Calculated properties

## full-Heusler MnCo2Sb
PBEsol results
formation energy: -0.07 eV/atom

## Nb2MnNi3 (space group P6_3/mmc, no. 194)
r2SCAN+SOC results
MAE per unit volume: -1.17 MJ/m³
anisotropy energy E_ani: -0.58 meV per magnetic atom
spin magnetisation: 0.37 T

## L12 CuAu3(100)/orthorhombic LaYO3(100) stack
r2SCAN+rVV10 results
remark: this method failed a lab check: work of separation
ideal work of separation: 1.32 J m⁻²

## RbNaPtF6 (space group P312, no. 149)
HSE06 results
calculated direct gap Eg,dir: 5.198 eV

## V3Fe5B2 (space group P4/mbm, no. 127)
r2SCAN results
electric field gradient Vzz at B: -0.31 ×10²¹ V/m²
EFG asymmetry parameter η at the B site: 0.13
magnitude of the B quadrupole coupling constant: 0.305 MHz
position of the highest-frequency peak in the boron NQR spectrum: 0.153 MHz

## 2H-MoS2 (space group P63/mmc), Ti on Mo's site next to a vacancy of Mo
r2SCAN results
Eb (positive = bound) for Ti_Mo^-1 + V_Mo^0 ⇌ (Ti_Mo-V_Mo)^-1: 0.77 eV
Eb (positive = bound) for Ti_Mo^-1 + V_Mo^-1 ⇌ (Ti_Mo-V_Mo)^-2: 0.46 eV

## Ba3MgPtO6 (space group R-3c, no. 167), hole transport
HSE06+SOC results
remark: The holes are so heavy that they may hop rather than move in bands, which the calculation assumes
peak τ-scaled power factor σS²/τ at 300 K: 6.9 ×10¹⁰ W/(m K² s)
peak τ-scaled power factor σS²/τ at 600 K: 6.1 ×10¹⁰ W/(m K² s)
peak τ-scaled power factor σS²/τ at 900 K: 5.6 ×10¹⁰ W/(m K² s)

## NdAu2Al2 (space group P4/nmm)
r2SCAN results
imaginary dielectric function ε2 (interband only) at 3 eV: 10
imaginary dielectric function ε2 (interband only) at 5 eV: 8.2

## Cs3Pb2F9 (space group P-3m1, no. 164)
r2SCAN results
formation energy: -2.58 eV/atom

## PbCu3TeO7 (space group Pnma)
r2SCAN+U results
electric field gradient Vzz at Pb: -13.9 ×10²¹ V/m²
EFG asymmetry parameter η at the Pb site: 0.57
electric field gradient Vzz at Te: -3.40 ×10²¹ V/m²
EFG asymmetry parameter η at the Te site: 0.98

## CaAu2F12 (space group P-4m2, no. 115), hole transport
HSE06+SOC results
remark: The holes are so heavy that they may hop rather than move in bands, which the calculation assumes
thermoelectric power (TEP) at 300 K with doping of 1e+18 per cubic centimetre: 703 μV K⁻¹
thermoelectric power (TEP) at 300 K with doping of 1e+19 per cubic centimetre: 505 μV K⁻¹
thermoelectric power (TEP) at 300 K with doping of 1e+20 per cubic centimetre: 310 μV K⁻¹
thermoelectric power (TEP) at 300 K with doping of 1e+21 per cubic centimetre: 140 μV K⁻¹

## YCoC2 (space group Amm2, no. 38)
r2SCAN results
magnetic moment: 0.00 μB per atom

## BaMgAgGa2 (space group Imm2, no. 44)
r2SCAN results
reflectance dip wavelength: 700 nm
reflectivity at the dip wavelength: 49 %

## Na2SnO3 (space group C2/c, no. 15)
r2SCAN results
E_hull: 0.0 meV atom⁻¹
energy of cohesion: 4.25 eV/atom
mass density: 4.90 g/cm³
ΔEf with SOC: -1.921 eV/atom
experiment: Na2SnO3 (phase not stated): formation enthalpy -276 kcal/mol (298 K)

## Sn3InN (space group Pm-3m, no. 221)
MACE-MPA-0 (machine-learned potential) results
cell volume per atom: 24.0 Å³/atom

## HfZrC (space group P3m1, no. 156)
vdW-DF2 results
D(E) averaged from about 0.4 eV below to about 0.4 eV above EF: 0.802 states/eV per atom

## Pt3SSe3Te2 (space group Cm, no. 8)
PBEsol results
D(E) averaged from about 0.2 eV below to about 0.2 eV above EF: 0.326 states/eV per atom

## Pb5ZrTi4O15 (space group Cmm2, no. 35), O vacancy, Wyckoff site 2b, x = 0, y = 0.5, z = 0.89
r2SCAN with HSE06 band edges results
remark: further charges may be stable
number of unpaired electrons (q = +2): 0.00
number of unpaired electrons (q = +1): 1
number of unpaired electrons (q = 0): 0.00

## Ba3Hg10In (space group C2/m), neutral In-on-Hg antisite (11-fold site), 28-atom cell
r2SCAN results
D(E) averaged from about 0.4 eV below to about 0.4 eV above EF: 0.467 states/eV per atom

## Ca5Mn3Cl16 (space group Cm, no. 8)
r2SCAN+U+rVV10 results
distance between the nearest manganese and chlorine atoms: 2.53 angstrom
distance between the nearest calcium and chlorine atoms: 2.69 angstrom

## NaLaS2 (space group R-3m, no. 166)
HSE06 results
calculated bandgap energy: 3.33 eV

## Zr2Nb2Ru (space group I4/mmm)
r2SCAN results
Zr 4d orbital occupancy per atom: 3.0
occupied Zr 4d band center relative to the Fermi level: -1.99 eV
Nb 4d orbital occupancy per atom: 4.3
occupied Nb 4d band center relative to the Fermi level: -1.53 eV
Ru 4d orbital occupancy per atom: 7.4
occupied Ru 4d band center relative to the Fermi level: -2.42 eV

## KYSiSe2S2 (space group P2_1, no. 4)
HSE06 results
cell volume per atom: 26.8 Å³/atom

## Sc3Li4 (space group I4/mmm, no. 139)
HSE03 results
cell volume per atom: 21.5 Å³/atom

## Ga-Sn-Zn-Zr-O glass (cation ratio Ga:Sn:Zn:Zr = 32:30:21:17)
r2SCAN+rVV10 results
remark: a learned potential made the glass
phonon heat capacity Cv(100 K) in the harmonic approximation: 0.185 J g⁻¹ K⁻¹
phonon heat capacity Cv(150 K) in the harmonic approximation: 0.277 J g⁻¹ K⁻¹
phonon heat capacity Cv(200 K) in the harmonic approximation: 0.348 J g⁻¹ K⁻¹
phonon heat capacity Cv(250 K) in the harmonic approximation: 0.401 J g⁻¹ K⁻¹
phonon heat capacity Cv(300 K) in the harmonic approximation: 0.440 J g⁻¹ K⁻¹
phonon heat capacity Cv(400 K) in the harmonic approximation: 0.489 J g⁻¹ K⁻¹

## NiSi2 (space group Fm-3m, no. 225), diffusion of the In_Ni-V_Ni complex, fluorite-type
r2SCAN results
remark: In r2SCAN the search met a form with two or more host atoms on other elements' sites, 3.3 eV under the path's top
barrier to long-range migration in three dimensions: 3.83 eV

## Ag2MgInF7 weberite
r2SCAN results
distance between the nearest magnesium and fluorine atoms: 1.93 angstrom
distance between the nearest indium and fluorine atoms: 2.07 angstrom
distance between the nearest silver and fluorine atoms: 2.36 angstrom

## Y7NBr12 (space group R-3)
r2SCAN+rVV10 results
ωp: 1.00 eV
Fermi-surface rms average of vF: 1.80 ×10⁵ m/s
λ × ρ0: 102 ×10⁻¹⁶ Ω m²
lowest free-carrier plasma energy: 0.65 eV
ωp,max: 1.47 eV
resistivity–mean free path product along the best axis: 55.9 ×10⁻¹⁶ Ω m²

## Pm-3m PrHg(100) on P41212 MgAs4(100), fit 3
r2SCAN+rVV10 results
shortest film–substrate distance: 2.86 angstrom

## Pr2Fe2O3Se2 (space group I4/mmm, no. 139)
r2SCAN shifted to the HSE06 gap results
refractive index n (λ → ∞): 2.33
high-frequency dielectric constant: 5.45
n(589 nm): 2.43
long-wavelength birefringence: 0.155
birefringence Δn at 589 nm: 0.199
Vd: 18

## ScWCu2C (space group C2/m, no. 12)
r2SCAN results
mass density: 9.27 g/cm³
ΔE vs. competing phases: 72 meV atom⁻¹
energy of cohesion: 5.71 eV/atom
Fermi-level density of states: 0.33 per eV per atom

## La2Pt6GeB (space group I4mm, no. 107)
r2SCAN results
La 5d orbital occupancy per atom: 2.0
occupied La 5d band center relative to the Fermi level: -3.71 eV
La 4f orbital occupancy per atom: 0.2
occupied La 4f band center relative to the Fermi level: -2.77 eV
Pt 5d orbital occupancy per atom: 8.9
occupied Pt 5d band center relative to the Fermi level: -3.83 eV